Crystal & Symmetry & System & Functional & Computed lowest direct bandgap [eV] & experiment \\
\hline
C4H10N12O8 & C2/c & at p = 3 GPa & GW (G0W0@r2SCAN) & 6.042 & - \\
calcium nitride (Ca3N2) & P-3m1 & under biaxial strain of +2.4% in the (10-10) plane & r²SCAN & 2.414 & unstrained Ca3N2 (α, anti-bixbyite, Ia-3): band gap 1.55 eV \\